Calculated properties

trigonal AgScS₂ (space group P3̄m1), Sc antisite on the Ag site (ScAg), under the most favorable growth conditions for the defect
functional: r2SCAN with HSE06 band edges
remark: further charges may be stable
formation energy with Fermi level in mid gap: 1.11 eV